When MoMnCa2O6 (I4/m, tetragonal) is calculated with GGA-PBEsol (remark: doubtful), the density of states within about 0.2 eV of the Fermi energy is 0.340 states/eV per atom, the spin polarization near the Fermi level is -35.70 % and the maximum local spin moment is 2.223 μB.
We ran rMS-RPBEl on Cu5Ag2 (I4/mmm, tetragonal) and found that its density of states within about 0.2 eV of the Fermi energy is 0.292 states/eV per atom.
When Hf2S2SeTe (P3m1, trigonal) is calculated with LDA+SOC, the density of states within about 0.2 eV of the Fermi energy is 0.222 states/eV per atom.
When MoHfSi2C4 (P3m1, trigonal) (+1% biaxial strain parallel to (0001)) is calculated with SOGGA11 (remark: doubtful: the average over energy may be far from the value at the Fermi level itself, and can even change the other way), the density of states within about 0.2 eV of the Fermi energy is 0.321 states/eV per atom.
When AuNi2CuN (P4/mmm, tetragonal) is calculated with LDA, the density of states within about 0.2 eV of the Fermi energy is 0.530 states/eV per atom.
We ran GGA-PBEsol on a (100) thin film of Sn6Au2Pd (slab thickness of about 10 Å, indexed in the ordered cell, Sn atoms nearest the surface replaced with In) and found that its density of states within about 0.2 eV of the Fermi energy is 0.401 states/eV per atom.
When CuAu2Sb (P4/mmm, tetragonal) is calculated with HSE06, the density of states within about 0.2 eV of the Fermi energy is 0.288 states/eV per atom and the average Fermi velocity is 9.559 10⁵ m/s.
We ran r²SCAN on PbGe3 (P-4m2, tetragonal) (same cell size and shape as SnGe3) and found that its density of states within about 0.2 eV of the Fermi energy is 0.057 states/eV per atom.
When Tl3Pd2 (P-3m1, trigonal) is calculated with vdW-DF, the density of states within about 0.2 eV of the Fermi energy is 0.355 states/eV per atom.
When RbLiAuBr4 (Pmmm) is calculated with MS-PBEl, the density of states within about 0.2 eV of the Fermi energy is 0.258 states/eV per atom.
We ran HISS on a (001) thin film of Zn6Ag3Au2 (≈10-Å-thick layer, indices in the ordered crystal's lattice basis) (remark: doubtful) and found that its density of states within about 0.2 eV of the Fermi energy is 0.229 states/eV per atom.
When MnSiAl2 (I4/mmm, tetragonal) is calculated with PBEsol+SOC, the density of states within about 0.2 eV of the Fermi energy is 0.533 states/eV per atom, the maximum local spin moment is 2.188 μB and the largest orbital moment magnitude on any atom is 0.003 μB.
When VMo2Se5Te (Cm, monoclinic) is calculated with r²SCAN, the density of states within about 0.2 eV of the Fermi energy is 0.131 states/eV per atom, the spin polarization near the Fermi level is -38.65 % and the maximum local spin moment is 0.890 μB.
We ran LDA on the SnCo2Zr2(110) surface (Cmmm, orthorhombic) (film thickness 11.2 Å) and found that its density of states within about 0.2 eV of the Fermi energy is 0.994 states/eV per atom.
We ran LDA on NbWVS6 (Cm, monoclinic) and found that its density of states within about 0.2 eV of the Fermi energy is 0.447 states/eV per atom.
When FeSi-type CrSi (-1.5% biaxial strain parallel to (111)) is calculated with r²SCAN, the density of states within about 0.2 eV of the Fermi energy is 0.953 states/eV per atom and the average in-plane normal stress (+ tensile, − compressive) is -7.163 GPa.